With r²SCAN+rVV10, we obtain for orthorhombic Rb<sub>2</sub>Cu<sub>2</sub>ZrSe<sub>4</sub> (C222) a strongest Raman mode frequency of 229 cm-1, a differential Raman cross-section per unit volume of the most intense peak above 50 cm⁻¹ of 814.1 10⁻⁹ per cm and steradian, a combined scattering efficiency of all Raman peaks above 50 cm⁻¹ (longitudinal optical phonons omitted) of 2056.2 10⁻⁹ per cm and steradian, a Raman peak area ratio A<sub>strongest</sub>/A<sub>total</sub> for non-LO modes above 50 cm⁻¹ of 40 % and an ω<sub>max</sub>(Γ) without LO-TO splitting of 297 cm-1.